DFT results

| Formula | Symmetry | Functional | Result |
|---|---|---|---|
| Rb2TiTeO6 | R3 | r²SCAN | Te 5p PDOS per atom integrated over occupied states 1.2; occupied Te 5p band center relative to the valence band maximum -4.63 eV; O 2p PDOS per atom integrated over occupied states 5.0; occupied O 2p band center relative to the valence band maximum -1.74 eV |
| Pt3Ga5Ge (platinum gallium germanide) | C2/c | r²SCAN | Pt 5d PDOS per atom integrated over occupied states 8.9; EF-referenced center of mass of the occupied Pt 5d partial DOS -4.09 eV; Ga 4s PDOS per atom integrated over occupied states 1.1; EF-referenced center of mass of the occupied Ga 4s partial DOS -6.83 eV; Ga 4p PDOS per atom integrated over occupied states 2.0; EF-referenced center of mass of the occupied Ga 4p partial DOS -4.12 eV |
| Sr3Zn4Ge4 (strontium zinc germanide) | Immm | r²SCAN | Zn 3d PDOS per atom integrated over occupied states 10; EF-referenced center of mass of the occupied Zn 3d partial DOS -7.84 eV; Ge 4s PDOS per atom integrated over occupied states 1.7; EF-referenced center of mass of the occupied Ge 4s partial DOS -8.62 eV; Ge 4p PDOS per atom integrated over occupied states 3.9; EF-referenced center of mass of the occupied Ge 4p partial DOS -2.53 eV |
| C16H9MnO6 | P-1 | r2SCAN+rVV10 | O 2p PDOS per atom integrated over occupied states 4.5; occupied O 2p band center relative to the valence band maximum -4.78 eV |
| NbLaPO | P4/nmm | r²SCAN | La 5d PDOS per atom integrated over occupied states 1.4; EF-referenced center of mass of the occupied La 5d partial DOS -3.93 eV; La 4f PDOS per atom integrated over occupied states 0.2; EF-referenced center of mass of the occupied La 4f partial DOS -3.13 eV; Nb 4d PDOS per atom integrated over occupied states 4.3; EF-referenced center of mass of the occupied Nb 4d partial DOS -2.27 eV |
| LaMg5Sb4 (lanthanum magnesium antimonide) | P-3m1 | r2SCAN+rVV10 | Sb 5p PDOS per atom integrated over occupied states 4.7; EF-referenced center of mass of the occupied Sb 5p partial DOS -3.39 eV |
| CaMgMnCl6 | P42nm | r2SCAN+U | Mn 3d PDOS per atom integrated over occupied states 5.2; occupied Mn 3d band center relative to the valence band maximum -2.48 eV; Cl 3p PDOS per atom integrated over occupied states 5.7; occupied Cl 3p band center relative to the valence band maximum -1.85 eV |
| NbV2As3 (niobium vanadium arsenide) | Pmc2_1 | r²SCAN | Nb 4d PDOS per atom integrated over occupied states 4.4; EF-referenced center of mass of the occupied Nb 4d partial DOS -2.71 eV; V 3d PDOS per atom integrated over occupied states 3.9; EF-referenced center of mass of the occupied V 3d partial DOS -1.81 eV; As 4s PDOS per atom integrated over occupied states 1.6; EF-referenced center of mass of the occupied As 4s partial DOS -11.53 eV |